First-principles data

* BeGeN2 (space group I-42d), temperature: 300: Boltzmann equation in r2SCAN+U mean lattice thermal conductivity in r2SCAN+U at 300 K 78.87 W/(m K), lattice thermal conductivity in its worst direction at 300 K by the Boltzmann equation in r2SCAN+U 74.20 W/(m K), ratio of the best direction's lattice thermal conductivity to the worst's at 300 K by the Boltzmann equation in r2SCAN+U 1.19, mean width of the phonons, as a share of their frequency, at 300 K by the Boltzmann equation in r2SCAN+U 0.20 %, share of the lattice thermal conductivity that is tunnelling between modes at 300 K by the Boltzmann equation in r2SCAN+U 0.00 %